Simulation summary

formula & symmetry & system & theory & remark & result \\
\hline
YGaO3 & Pm-3m & on the lattice of LaGaO3 & HSE06 & - & calculated bandgap energy 4.16 eV \\
FrNiAlF6 & Imma & - & r2SCAN+U & - & F_vib including zero-point energy at 50 K 54 meV atom⁻¹; F_vib including zero-point energy at 100 K 51 meV atom⁻¹; F_vib including zero-point energy at 200 K 38 meV atom⁻¹; F_vib including zero-point energy at 298 K 16 meV atom⁻¹; F_vib including zero-point energy at 600 K -90 meV atom⁻¹; F_vib including zero-point energy at 1000 K -286 meV atom⁻¹ \\
C11H16O6 & P21 & - & r2SCAN+rVV10 & - & cell volume per atom 8.9 Å³ per atom \\
NbAu & P4/nmm & - & MACE-MPA-0 (machine-learned potential) & without LO-TO splitting & highest phonon wavenumber at q = 0 (without LO–TO splitting) 208 1/cm \\
CaAl11 & I41/amd & - & r²SCAN & - & average partial charge on calcium by Bader partitioning 1.39 e; average partial charge on aluminum by Bader partitioning -0.13 e \\
FeIrAl2 & Fm-3m & - & r²SCAN & - & lightness (L*) 77; CIELAB a* (+ red, − green) 0.00; CIELAB b* 9; CIE 1976 a,b chroma 9 \\
Sr3InN3 & P63/m & - & r²SCAN & - & electron mass m* in the basal (ab) plane 0.20 m₀; electron mass parallel to the c-axis 0.33 m₀ \\
ScRh3In2 & P-3m1 & - & r²SCAN & - & average Bader volume per Sc atom 9.9 Å3; average Bader volume per Rh atom 19.2 Å3; average Bader volume per In atom 15.5 Å3 \\